Computed values

[DFT-r2SCAN] Fe4Zn [Fmmm]: states at the Fermi level = 0.52 per eV per atom
[r2SCAN+rVV10] Ti2Ru3In [#123]: density of states within about 0.2 eV of the Fermi level = 0.460 states/eV per atom